Calculated properties

| Formula | Space group | Case | Functional | Remark | Result |
|---|---|---|---|---|---|
| cubic FeCoRhGa | No. 216 | - | DFT-r2SCAN | metallic, and in good metals electrons carry most of the heat | bulk over shear modulus 2.39; longitudinal sound speed 5.81 km/s; transverse sound speed 3.01 km/s; mean sound speed 3.37 km/s; Debye temperature 432 K; minimum lattice thermal conductivity 1.2 W/(m K) |
| Hf12TiN7 | R-3 | - | DFT-r2SCAN | - | electrons per atom (filled shells, Hf 5d) 2.7; band centre from the Fermi level (filled shells, Hf 5d) -2.55 eV; electrons per atom (filled shells, Ti 3d) 2.5; band centre from the Fermi level (filled shells, Ti 3d) -3.46 eV; electrons per atom (filled shells, N 2p) 4.1; band centre from the Fermi level (filled shells, N 2p) -5.51 eV |
| trigonal RaMn2F6 | No. 162 | - | r2SCAN+U | - | energy above hull 29 meV/atom; density 4.78 g/cm³; formation energy with spin-orbit coupling -3.317 eV/atom |
| Mg5Al6O14 | P-1 | - | DFT-r2SCAN | - | formation energy -3.17 eV per atom |
| theta-alumina | - | magnesium replacing aluminum adjacent to silicon replacing aluminum | DFT-HSE06 | - | transition level above valence band (+1/0) 0.16 eV; transition level below conduction band (+1/0) 6.41 eV; transition level above valence band (0/-2) 6.52 eV; transition level below conduction band (0/-2) 0.05 eV |
| monoclinic Ga4Sn | No. 12 | - | DFT-r2SCAN | - | plasma frequency 6.82 eV; rms Fermi velocity 11.1 ×10⁵ m/s; resistivity times mean free path 12.7 ×10⁻¹⁶ Ω m²; lowest plasma frequency 5.88 eV; highest plasma frequency 7.26 eV; resistivity times mean free path along best axis 11.4 ×10⁻¹⁶ Ω m² |
| monoclinic YW2MoO8 | No. 13 | - | r2SCAN+U | - | energy above hull 63 meV/atom; density 7.66 g/cm³ |
| Sc6Mg2Co | Amm2 | - | DFT-r2SCAN | - | magnetic moment 0.18 μB per atom |
| tetragonal Mo2Co | No. 140 | - | DFT-r2SCAN | - | density of states within about 0.2 eV of the Fermi level 0.983 states/eV per atom |
| monoclinic C2H3AgClN | No. 11 | under 6 GPa | evGW0@PBEsol | - | calculated band gap 4.98 eV |
| monoclinic ordered RbAl0.5Ga0.5S2 | No. 5 | - | DFT-r2SCAN | doubtful: this method may have relaxed the cell to another structure than the given one | electron effective mass 0.40 electron masses |
| monoclinic Mg4NCl5 | No. 12 | - | r2SCAN+rVV10 shifted to the HSE06 gap | - | refractive index at long wavelengths 1.83; electronic permittivity 3.36; refractive index at 589 nm 1.86; birefringence at long wavelengths 0.017; birefringence at 589 nm 0.019; Abbe number 40 |